Simulation summary

Mg1 Pd3 Y2 in P4/mmm, No. 123 by r²SCAN => volume of the unit cell (Z = 1) 117.7 Å³
Ni2Au in Fd-3m by AM05 => unit-cell volume (Z = 8) 297.1 Å³, volume per atom 12.38 Å³
Pb2SSe in R-3m by r²SCAN => unit cell volume (hexagonal axes) 336.3 Å³, number of atoms in the cell 12
Fe6 Ga1 Mn1 in P-6m2, No. 187 by r²SCAN => volume of the conventional unit cell 97.04 Å³, number of atoms in the cell 8
Sr2MgAg in P4mm by PET-OMAD-S (machine-learned potential) => unit-cell volume 129.2 Å³, number of formula units Z 1
Co1 In4 Mg1 in Pmma, No. 51 by r²SCAN => conventional cell volume (Z = 2) 254.3 Å³
Ag1 Al2 Au2 Ca1 in P-3m1, No. 164 by r²SCAN => unit-cell volume (6 atoms) 118.3 Å³
Ag1 O2 Y1 in P6_3/mmc, No. 194 by r²SCAN => conventional cell volume 131.9 Å³, number of atoms in the cell 8
Sn6 Ti1 Zr11 in P-31m, No. 162 by r²SCAN => conventional cell volume 394.0 Å³, number of formula units Z 1
ordered In0.2Ga0.8Bi in I-4m2, No. 119 by r²SCAN => unit cell volume (20 atoms) 666.6 Å³, volume per atom 33.33 Å³
F9 Hg2 Rb3 Sr1 in P-3m1, No. 164 by r²SCAN => conventional cell volume 293.7 Å³, number of atoms in the cell 15
Co1 In2 Sc3 in P4/mmm, No. 123 by MACE-MPA-0 (machine-learned potential) => unit-cell volume (Z = 1) 120.4 Å³, volume per atom 20.07 Å³
Ga3 In3 P8 Y2 in P3m1, No. 156 by GGA-PBEsol => unit-cell volume 391.2 Å³, number of formula units Z 1, volume per atom 24.45 Å³
F2 Pt1 S2 in C2/m, No. 12 by r²SCAN+rVV10 => conventional cell volume (Z = 2) 186.8 Å³, volume per atom 18.68 Å³
Rh7 Sb6 Sc4 in Im-3m, No. 229 by r²SCAN => volume of the conventional unit cell (Z = 2) 623.9 Å³
SiC in Pmma by GGA-PBEsol => cell volume V 85.22 Å³, number of atoms in the cell 8, volume per atom 10.65 Å³
La2 Mn2 O3 S2 in I4/mmm, No. 139 by r²SCAN => unit cell volume 304.0 Å³, number of atoms in the cell 18
Cd2 Hg1 S2 Te1 in P3m1, No. 156 by r²SCAN+D3(BJ)+SOC => unit cell volume (12 atoms) 336.1 Å³
rocksalt aluminium phosphide by LDA => volume of the conventional unit cell 125.2 Å³, number of formula units Z 4
Pr2Co2I in P63/mmc by r²SCAN => volume of the conventional unit cell (10 atoms) 256.7 Å³
Cr2Pd2AgAu3 in Fmmm by r²SCAN+rVV10 => cell volume 508.8 Å³, number of atoms in the cell 32
Ge1 Hf1 O6 Zn2 in R3, No. 146 by GGA-PBEsol => volume of the unit cell (hexagonal axes) 319.2 Å³, number of formula units Z 3, volume per atom 10.64 Å³
ErCuO2 in P63/mmc by r²SCAN => volume of the unit cell 118.3 Å³, number of formula units Z 2, volume per atom 14.79 Å³
La1 Sn2 in Cmmm, No. 65 by r²SCAN => unit cell volume (Z = 4) 357.2 Å³